DFT results

Ca6Ir2Ag (Immm), neutral Ca vacancy, site 8m at 0.3 0 0.25, Ca-rich
functional: r²SCAN
formation energy without structural relaxation: 1.99 eV

Na₂GeIr₂S₆ (C2/m, monoclinic)
functional: r²SCAN
mean Bader charge on sodium atoms: 0.86 e
mean Bader charge on germanium atoms: 1.30 e
mean Bader charge on iridium atoms: 0.63 e
mean Bader charge on sulfur atoms: -0.71 e

Sr₄Au₅Ge₃ (Cm, monoclinic)
functional: r²SCAN
a: 11.13 angstrom
cell length b: 4.651 angstrom
c lattice constant: 11.10 angstrom

ScSbO₄ (Cmmm, orthorhombic), (010) biaxial strain, ε = -1%
functional: PBEsol on HSE06 bands + spin-orbit coupling
mean mobility of electrons over crystal directions at 300 K: 203.4 cm² V⁻¹ s⁻¹
electron mobility (strain-plane average, 300 K): 240.8 cm² V⁻¹ s⁻¹
electron mobility perpendicular to the strained plane at 300 K: 128.6 cm² V⁻¹ s⁻¹

CsAgMoCl₆ (P312, trigonal)
functional: HSE06
calculated lowest direct bandgap: 1.30 eV

AuAsSe (Pca21)
functional: HSE06 + spin-orbit coupling
relaxation-time-normalized electrical conductivity of the undoped crystal at 600 K: 0.0090 ×10¹⁸ per Ω m s
relaxation-time-normalized electrical conductivity of the undoped crystal at 900 K: 0.16 ×10¹⁸ per Ω m s

Bi(N₃)₃(102) (P1̄, triclinic)
functional: r²SCAN
surface energy σ: 0.21 J/m2

Mg(VO)2(PO4)2 (P21/c), at 600 K
functional: r2SCAN+U
third-order force as a percentage of the second-order force for classical thermal displacements: 19
4ph percentage of the scattering rate of heat-carrying modes: 13
coherence contribution to lattice thermal conductivity in percent: 24

Ba₂Ag₂SeTeF₂ (P4mm, tetragonal)
functional: r²SCAN
effective mass of electrons: 0.32 m0

Ta on AlGaSb2(001)
functional: r2SCAN with HSE06 band edges
remark: this method failed a lab check: a barrier's change between two contacts on one III–V crystal; this method failed a lab check: a barrier's change between two nitrides or other such compounds on Si or Ge
electron Schottky barrier: 0.52 eV
hole Schottky barrier: 0.33 eV

Cu₂PdGe (I4̄m2, tetragonal)
functional: r²SCAN
average Bader volume per Cu atom: 11.3 Å³
average Bader volume per Pd atom: 15.8 Å³
average Bader volume per Ge atom: 14.4 Å³

Sr₃VRuO₇ (I4/mmm, tetragonal), statistically disordered mixed crystal
functional: r2SCAN+U
enthalpy of mixing: -7.6 meV atom⁻¹
interaction parameter Ω: -0.182 eV per shared site
crystal density: 5.70 g/cm^3
excess volume over the linear Vegard interpolation between end members: -0.5 %